DFT results

r2SCAN+U gives cobalt tantalate (P42/mnm, #136) a unit cell volume (18 atoms) of 206.6 Å³ and a volume per atom of 11.48 Å³.
HSE06 gives monoclinic wolframite-type CuWO4 (P2/c) (remark: not the ground state) a unit cell volume of 131.8 Å³, a number of atoms in the cell of 12 and a volume per atom of 10.99 Å³.
r²SCAN gives Ag1 Cu2 Sc3 Se6 (P2/m, #10) a unit cell volume (24 atoms) of 510.2 Å³.
r²SCAN gives Al1 Ga1 Se3 Te1 Zn1 (P1, #1) a conventional cell volume of 181.2 Å³, a number of atoms in the cell of 7 and a volume per atom of 25.89 Å³.
PBEsol predicts that B2 IrAl has a volume of the conventional unit cell of 26.72 Å³, a number of atoms in the cell of 2 and a volume per atom of 13.36 Å³.
r²SCAN gives Ba3Rh2HfO9 (P-3m1) a unit cell volume of 200.2 Å³, a number of formula units Z of 1 and a volume per atom of 13.35 Å³.
PBEsol predicts that Cr4 N1 (Pm-3m, #221) has a unit cell volume of 51.97 Å³, a number of atoms in the cell of 5 and a volume per atom of 10.39 Å³.
rVV10 predicts that S5 Se1 V3 (P3m1, #156) has a cell volume V of 164.5 Å³ and a number of atoms in the cell of 9.
PBE+D3(BJ) gives 1T-tin diselenide (P-3m1, #164) a volume of the unit cell of 76.80 Å³ and a number of atoms in the cell of 3.
MACE-MPA-0 (machine-learned potential) gives Au2 Ge1 O3 (Cc, #9) (remark: doubtful: it relaxed to a cell whose proportions differ from the given one's by over 8%) a cell volume of 393.2 Å³, a number of atoms in the cell of 24 and a volume per atom of 16.38 Å³.
r2SCAN+rVV10 predicts that Y2MgSe (R-3m) has a unit-cell volume (hexagonal axes) of 323.9 Å³, a number of formula units Z of 3 and a volume per atom of 26.99 Å³.
HISS predicts that Ca2 S5 Se1 Sn4 (Cmmm, #65) has a volume of the unit cell of 590.4 Å³, a number of atoms in the cell of 24 and a volume per atom of 24.60 Å³.
r²SCAN predicts that ZrTi2Si (I-4) has a unit cell volume of 572.8 Å³, a number of formula units Z of 8 and a volume per atom of 17.90 Å³.
optB86b-vdW predicts that ZrSnSe4 (P-3m1) has a cell volume V of 154.6 Å³, a number of atoms in the cell of 6 and a volume per atom of 25.76 Å³.
SevenNet-0 (machine-learned potential) predicts that B2 N1 P1 (P3m1, #156) has a cell volume (4 atoms) of 34.88 Å³.
r²SCAN gives Bi1 Mn2 Pd12 Sb1 (I4/mmm, #139) a cell volume V of 506.9 Å³ and a number of atoms in the cell of 32.
r2SCAN+SOC predicts that Al4 Ti2 Y1 (I4/mmm, #139) has a unit cell volume (Z = 2) of 256.3 Å³.
EAM (force field) predicts that Co12 Mo3 Ta1 (R-3m, #166) has a cell volume (hexagonal axes) of 590.0 Å³ and a number of formula units Z of 3.
r²SCAN gives Ge1 Sn1 (R-3m, #166) a unit cell volume (hexagonal axes) of 349.7 Å³, a number of formula units Z of 6 and a volume per atom of 29.14 Å³.
PBEsol predicts that Ir1 Mg1 O4 (P21/c, #14) has a cell volume of 129.3 Å³ and a number of atoms in the cell of 12.
HSE06+D3 gives C4H12Si (Pnma, #62) a volume of the unit cell (Z = 4) of 633.1 Å³ and a volume per atom of 9.310 Å³.
r²SCAN predicts that Cd1 Hg1 Se4 Zn2 (I-42m, #121) has a conventional cell volume of 413.1 Å³ and a number of atoms in the cell of 16.
r²SCAN gives Ag1 Ba1 O2 (P4/mmm, #123) a volume of the unit cell (4 atoms) of 66.96 Å³ and a volume per atom of 16.74 Å³.
r²SCAN gives Ag1 Pd2 Sn8 (C2/m, #12) a unit cell volume of 536.6 Å³, a number of formula units Z of 2 and a volume per atom of 24.39 Å³.
MS2 predicts that AlB2-type yttrium diboride has a cell volume (Z = 1) of 35.88 Å³ and a volume per atom of 11.96 Å³.
r²SCAN predicts that Ga2 Po3 Te1 Zn1 (Cm, #8) has a conventional cell volume (Z = 2) of 458.2 Å³.
HSE06 gives Sc5ZrGe3Se3 (Cm) a unit cell volume (Z = 2) of 496.6 Å³.
r2SCAN+U predicts that CoAs2O6 (P-31m) has a cell volume (Z = 1) of 89.46 Å³.
LDA gives In2 Sn1 Te1 (I-42d, #122) a cell volume (Z = 4) of 548.6 Å³ and a volume per atom of 34.29 Å³.
r²SCAN gives Rb2Ti2O5 (C2/m) a unit-cell volume of 298.8 Å³, a number of formula units Z of 2 and a volume per atom of 16.60 Å³.
r²SCAN gives CaCu2Au10 (Fmmm) a cell volume of 935.5 Å³ and a number of formula units Z of 4.
r2SCANh predicts that Ag1 Cd1 Cl1 S1 (P4/mmm, #123) has a conventional cell volume of 82.32 Å³ and a number of formula units Z of 1.